Computed values

- orthorhombic Li4GeO4(111) surface (Cmcm, #63), top layer Li, then O and 2 Li, from the bulk band edges: r²SCAN surface ionization energy 5.2 eV
- monoclinic Sb3AsO6(010) surface (Pc, #7): r2SCAN+rVV10 surface ionization energy 5.7 eV
- orthorhombic CaCoTa2N4 (Cmcm, #63): r²SCAN plasma frequency 0.65 eV, rms Fermi velocity ⟨v_F²⟩^(1/2) 2.03 ×10⁵ m/s, electrical resistivity times electron MFP 263 ×10⁻¹⁶ Ω m², lowest Drude plasma frequency 0.28 eV, largest principal value of ω_p 0.98 eV, resistivity scaling figure of merit ρλ for the best axis 121 ×10⁻¹⁶ Ω m²
- Hf6AuBi2 (P-62m): r²SCAN bulk elastic modulus 122 GPa
- Sc3Ga, (10-10) surface slab, thickness ~11 Å, Mg replacing the outermost Sc atoms: PBEsol density of states within about 0.2 eV of the Fermi energy 1.105 states/eV per atom
- orthorhombic Rb2BiMoO4(PO4) (Ibca, #73): r2SCAN shifted to the HSE06 gap + SOC n_a(589 nm) 1.87, b-axis refractive index at 589 nm 1.90, c-axis refractive index at 589 nm 1.87
- tetragonal Zr2MnRu (P4/mmm, #123): r²SCAN mean Bader basin volume V_Bader of Zr 14.7 Å³, mean Bader basin volume V_Bader of Mn 17.6 Å³, mean Bader basin volume V_Bader of Ru 23.4 Å³
- hexagonal Co2Au2InSb (P-6m2, #187): r²SCAN net spin moment 0.3 μB/atom
- cubic Mg2OsH6 (Fm-3m, #225), p-type carriers: r2SCAN + SOC (remark: The holes are so heavy that they may hop rather than move in bands, which the calculation assumes) 900 K Seebeck coefficient when doped to 1e+18 carriers per cubic centimeter 891 μV/K, 900 K Seebeck coefficient when doped to 1e+19 carriers per cubic centimeter 693 μV/K, 900 K Seebeck coefficient when doped to 1e+20 carriers per cubic centimeter 495 μV/K, 900 K Seebeck coefficient when doped to 1e+21 carriers per cubic centimeter 296 μV/K
- amorphous Al76Hf15Si9 oxide: r2SCAN+rVV10 (remark: a learned potential made the glass) density 4.30 g/cm³
- Zn(GaxRh1−x)2O4 (x = 0.25) (Fd-3m, #227), randomly mixed alloy: r²SCAN E_f -1.4 eV per atom
- triclinic Al2Si2O7 (P-1, #2): r²SCAN atomic volume 10 Å³/atom
- SrMgNi2In4 (Amm2): r²SCAN ε_1 at 633 nm -1.9, imaginary permittivity ε″ at 633 nm 21
- Co2FeSnO6 (R3), at 300 K: r2SCAN+U frequency ω at which the normalized cumulative κ_L reaches 50% 73 cm⁻¹, frequency ω at which the normalized cumulative κ_L reaches 90% 160 cm⁻¹
- orthorhombic PbSnS3 (Pnma, #62), neutral Pb vacancy (V_Pb), Pb-rich: r2SCAN+rVV10 formation energy E_f 3.1 eV
- cubic ZrCoPtAl (F-43m, #216): r²SCAN atomic volume 16 Å³/atom
- orthorhombic Pd4Au3In4 (Immm, #71): r²SCAN optical reflectivity R at 450 nm 52 %, optical reflectivity R at 550 nm 62 %, optical reflectivity R at 633 nm 67 %, optical reflectivity R at 650 nm 68 %
- SrTiF6 (R-3): r²SCAN static k value 6
- monoclinic In2Ga2AsP3 (C2, #5), wavelength: 670, thickness: 2000, diameter: 20, bias: 3, gap: HSE06, bands: semilocal, shift: 0.12: AMSET (on r2SCAN's bands) (remark: with an input set by hand) photodiode electron mobility μ_n 2863.9 cm²/(V s), hole mobility in the photodiode 239.2 cm²/(V s)
- tetragonal CaN2 (I4/mmm, #139): r²SCAN plasma frequency 1.04 eV, rms Fermi velocity ⟨v_F²⟩^(1/2) 2.44 ×10⁵ m/s, electrical resistivity times electron MFP 127 ×10⁻¹⁶ Ω m², lowest Drude plasma frequency 0.72 eV, largest principal value of ω_p 1.49 eV, resistivity scaling figure of merit ρλ for the best axis 77.0 ×10⁻¹⁶ Ω m²
- orthorhombic Sc2TiO5 (Cmcm, #63), p-type carriers: HSE06 + SOC 900 K Seebeck coefficient when doped to 1e+18 carriers per cubic centimeter 766 μV/K, 900 K Seebeck coefficient when doped to 1e+19 carriers per cubic centimeter 568 μV/K, 900 K Seebeck coefficient when doped to 1e+20 carriers per cubic centimeter 371 μV/K, 900 K Seebeck coefficient when doped to 1e+21 carriers per cubic centimeter 182 μV/K
- orthorhombic perovskite SrHfO3 (Pnma, #62), O vacancy (V_O), on the 4c site with fractional coordinates (0.48, 0.25, 0.57): DD-RSH-CAM (remark: further charges may be stable) (+2/+1) thermodynamic transition level above the valence band edge 4.41 eV, (+2/+1) thermodynamic transition level below the conduction band edge 2.80 eV, (+1/0) thermodynamic transition level above the valence band edge 5.29 eV, (+1/0) thermodynamic transition level below the conduction band edge 1.92 eV
- monoclinic Tb2Al3Si2(001) surface (C2/m, #12), top layer Si, then Tb: r²SCAN tensile surface stress τ averaged over in-plane directions 2.3 N/m
- orthorhombic V2RuB2 (Cmmm, #65): r²SCAN shear modulus μ 211 GPa, E 511 GPa, Poisson's ratio 0.21, density 7.52 g/cm³, hydrostatic bulk modulus 292 GPa, elastic anisotropy index Aᵁ 0.11
- monoclinic Ho2Si4CN6 (P2_1/c, #14), C vacancy (V_C), defect formation energy minimized over growth conditions: r2SCAN with HSE06 band edges (remark: further charges may be stable) defect formation energy with E_F halfway between the VBM and CBM 3.85 eV
- triclinic Na2BiTiNb3O4F16 (P1, #1): r2SCANh E_f -3.2 eV per atom
- monoclinic TiSnSe2Te2 (C2/m, #12): optB88-vdW softest optical mode frequency at q = 0 (negative if unstable) 36.62 cm⁻¹
- monoclinic C4H10N8O8 (P2_1/c, #14): r2SCAN+rVV10 formation energy relative to the convex hull 599 meV/atom, cohesive energy of the solid 4.04 eV per atom, density 1.90 g/cm³
- Dy2SnS5 (Pbam): r²SCAN wavenumber ν̃ of the most intense IR line 205 cm⁻¹, band strength A of the most intense IR absorption 1141 km/mol, total integrated IR intensity 4111 km/mol, largest ω_LO among the polar modes 351 cm⁻¹
- hexagonal CsHgNO3Cl2 (P6_3/mmc, #194): HSE06+BSE E_b (lowest direct exciton) 3.135 eV
- La4Pt4Sb3As (Imm2): MACE-MPA-0 (machine-learned potential) (remark: doubtful: the cell and its end members may not have kept one structure) excess enthalpy over a mechanical mixture of P63/mmc LaPtAs and P63/mmc LaPtSb 7.150 meV/atom
- CrB-type ScSi (Cmcm), -3% uniaxial strain along [010]: HSE06 softest optical mode frequency at q = 0 (negative if unstable) 201.0 cm⁻¹